Simulation summary

PBE run on Cs3ZnCl5 in I4/mcm, tetragonal finished: net moment = 0.00 μB/formula unit
r2SCAN run on Na6MnCl8 in Fm-3m, cubic finished: net magnetisation = 0.00 μB per formula unit
r²SCAN+U run on LiFeB2O5 in P-1, triclinic finished: total magnetic moment = 0.00 μB per formula unit
r²SCANh run on hexagonal CrH in P63/mmc (remark: in its own antiferromagnetic order) finished: magnetic moment = 0.00 μB per formula unit
HSE06+D3 run on MoTeSe in P-3m1 finished: magnetic moment per formula unit = 0.00 μB
r2SCAN run on Heusler Co2MnTi in Fm-3m (remark: doubtful) finished: magnetic moment per formula unit = 5.01 μB
B3LYP run on Th3P4-type La3S4 finished: net moment per formula unit = 0.00 μB
r2SCAN run on LaNiO3 in P-62c, hexagonal finished: net moment per formula unit = 0.00 μB